Computed values

RbCuI2Br6 (P-1)
functional: DFT-HSE06
calculated least direct gap: 0.88 eV
calculated band gap with spin-orbit coupling: 0.68 eV
calculated least direct gap with spin-orbit coupling: 0.75 eV